DFT results

formula; theory; remark; result
interface of β-In0.25Al0.75GaO3 with β-Ga1.75Al0.25O3, strained to β-Al0.25In0.25Ga1.5O3 (−201); a dielectric-dependent hybrid with spin–orbit coupling; -; "CBO (β-Ga1.75Al0.25O3 relative to β-In0.25Al0.75GaO3) -0.407 eV; computed bandgap of β-In0.25Al0.75GaO3 5.392 eV; computed bandgap of β-Ga1.75Al0.25O3 5.054 eV"
interface of In0.1875Ga0.8125As0.625P0.375 with Ga0.8125Al0.1875As, strained to GaAs (001); HSE06 with spin–orbit coupling; -; "CBO (Ga0.8125Al0.1875As relative to In0.1875Ga0.8125As0.625P0.375) 0.102 eV; VBO (In0.1875Ga0.8125As0.625P0.375 relative to Ga0.8125Al0.1875As) -0.029 eV; computed bandgap of In0.1875Ga0.8125As0.625P0.375 1.461 eV; computed bandgap of Ga0.8125Al0.1875As 1.534 eV"
Ba0.5Sr0.5ZrO3/SrZrO3 on Ba0.5Sr0.5ZrO3(001); a dielectric-dependent hybrid with spin–orbit coupling; this method failed a lab check: barrier for electrons; CBO (SrZrO3 relative to Ba0.5Sr0.5ZrO3) 0.297 eV
interface of In0.5625Ga0.4375As0.5P0.5 with GaAs, strained to GaAs (001); HSE06 with spin–orbit coupling; -; "CBO (GaAs relative to In0.5625Ga0.4375As0.5P0.5) 0.147 eV; VBO (In0.5625Ga0.4375As0.5P0.5 relative to GaAs) -0.0783 eV; computed bandgap of In0.5625Ga0.4375As0.5P0.5 1.24 eV; computed bandgap of GaAs 1.30 eV"